strained cells' stresses (r²SCAN+rVV10) run on ordered Sn0.5Ge0.5Te (P21/m) finished: longitudinal (P-wave) modulus fed into AMSET = 46 GPa
r²SCAN with HSE06 band edges run on Cu6SnWS8 (F-43m), Sb on Sn's site finished: (+1/0) charge transition level above the VBM = 0.98 eV, (+1/0) charge transition level below the CBM = 0.62 eV, (0/-1) charge transition level above the VBM = 1.42 eV, (0/-1) charge transition level below the CBM = 0.19 eV
HSE06 run on YTaS4 (C2/c) finished: calculated Eg = 2.34 eV
PBEsol run on Hf3IrAl3Si2 (P-62m) finished: electrical resistivity at 300 K = 127.5 μΩ cm
r2SCAN run on BaScReO6 (P312) finished: me* (DOS) = 2.0 m0, effective density of states in the conduction band at room temperature = 6.9e+19 per cm³, energy separation to the next conduction band = 0.34 eV, mh = 1.5 m0, mh* (DOS) = 1.5 m0, valence band effective density of states Nv at room temperature = 4.5e+19 per cm³
r²SCAN+rVV10 run on non-crystalline 82SiO2·10GeO2·8CaO (remark: a learned potential made the glass; the cells have voids) finished: harmonic lattice specific heat CV at 500 K = 0.902 J g⁻¹ K⁻¹, harmonic lattice specific heat CV at 600 K = 0.959 J g⁻¹ K⁻¹
r2SCAN run on WRh5Pt2 (I4/mmm) finished: C_abs/V of a small sphere in water (400–700 nm) = 7.6 μm²/μm³, C_abs/V of a small sphere in water (700–1350 nm) = 2.0 μm²/μm³
MACE-MPA-0 (machine-learned potential) run on YFe2Ga2C (P4/mmm), neutral C vacancy, 24-atom cell, from the pure elements finished: defect formation enthalpy ΔHf = 0.37 eV
r²SCAN+U+rVV10 run on K2Mn3I8 (C2/m) finished: mean Bader basin volume V_Bader of K = 22.5 Å^3, mean Bader basin volume V_Bader of Mn = 13.8 Å^3, mean Bader basin volume V_Bader of I = 49.0 Å^3
r2SCAN run on Sc4P3Se (Cmmm) finished: bare plasma frequency ωpl = 3.99 eV, Fermi velocity vF (rms) = 7.15 ×10⁵ m/s, resistivity–mean free path product (ρλ) = 22.3 ×10⁻¹⁶ Ω m², plasma frequency along the direction where it is lowest = 3.91 eV, maximum plasma frequency = 4.08 eV, figure of merit ρλ along the optimal transport axis = 21.4 ×10⁻¹⁶ Ω m²
r2SCAN run on ZrW2 (Fd-3m), (111) face, a half layer of W termination above Zr finished: surface energy γ = 3.26 J m-2
r2SCAN run on CaAuZn5 (Pnma) finished: volume = 16.4 A^3/atom
r²SCAN+DMFT at 600 K with a fixed double counting run on LiLa7Fe6C14 (Amm2), double counting: fixed, bands: r2scan, kelvin: 600 finished: proportion of states on the magnetic ions at the poorer edge of the DMFT band gap, defined as 0 if the gap is absent or set by a broad band = 0.00 %
r2SCAN run on TlRuTeO6 (P312) finished: Curie–Weiss temperature = -203 K
r2SCAN run on Sr2Ag7In (P-4m2) finished: bare plasma frequency ωpl = 4.67 eV, Fermi velocity vF (rms) = 7.41 ×10⁵ m/s, resistivity–mean free path product (ρλ) = 17.6 ×10⁻¹⁶ Ω m², plasma frequency along the direction where it is lowest = 4.61 eV, maximum plasma frequency = 4.79 eV, figure of merit ρλ along the optimal transport axis = 17.0 ×10⁻¹⁶ Ω m²
r2SCAN run on a-Cu56Y21Al8Si15 (remark: a learned potential made the glass) finished: harmonic lattice specific heat CV at 100 K = 0.258 J g⁻¹ K⁻¹, harmonic lattice specific heat CV at 150 K = 0.324 J g⁻¹ K⁻¹, harmonic lattice specific heat CV at 200 K = 0.356 J g⁻¹ K⁻¹, harmonic lattice specific heat CV at 250 K = 0.374 J g⁻¹ K⁻¹, harmonic lattice specific heat CV at room temperature = 0.385 J g⁻¹ K⁻¹, harmonic lattice specific heat CV at 400 K = 0.396 J g⁻¹ K⁻¹
r²SCAN+rVV10 run on C24H38N6O4P2PdS4 (P-1) finished: formation energy relative to the convex hull = 162 meV atom⁻¹, cohesive energy (E_coh) = 4.52 eV atom⁻¹, density ρ = 1.60 g/cm^3
r2SCAN run on Sc8O3N5 (R-3m) finished: shear modulus = 153 GPa, modulus of elasticity = 367 GPa, ν = 0.20, density ρ = 4.43 g/cm^3, bulk modulus (K) = 205 GPa, universal anisotropy = 0.00
r2SCAN run on Ta2VCo3 (P63/mmc) finished: calculated Eg = 0.00 eV
r²SCAN with HSE06 band edges run on ThNF (R-3m), native N interstitial finished: (+1/0) charge transition level above the VBM = 0.92 eV, (+1/0) charge transition level below the CBM = 2.36 eV, (0/-1) charge transition level above the VBM = 1.01 eV, (0/-1) charge transition level below the CBM = 2.28 eV
r²SCAN shifted to the HSE06 gap + SOC run on Cs2TeAt6 (Fm-3m) finished: long-wavelength refractive index = 3.24, electronic dielectric constant = 10.5, 589 nm refractive index = 3.14, direct absorption edge (α = 1 μm⁻¹) = 0.95 eV, calculated onset energy in excess of the band gap Eg = 0.29 eV, direct absorption edge (α = 10 μm⁻¹) = 1.17 eV
r2SCAN run on orthorhombic BaSi2 finished: electronic dielectric constant = 10.3, ionic contribution to the dielectric constant = 6.96, refractive index n = 3.21, Δn = 0.053, reflectance in the transparent region below the gap = 0.276, electronic polarizability αe = 16.0 Å³ per formula unit
HSE06 + SOC run on Ca2GaGeP (P21/m), valence-band holes finished: maximum S²σ/τ at room temperature = 4.1 ×10¹⁰ W/(m K² s), maximum S²σ/τ at 600 K = 11 ×10¹⁰ W/(m K² s), maximum S²σ/τ at 900 K = 18 ×10¹⁰ W/(m K² s)
r2SCAN run on NaLi2BiBr6 (R3), neutral Bi interstitial, 40-atom cell, from the pure elements finished: defect formation enthalpy ΔHf = 2.55 eV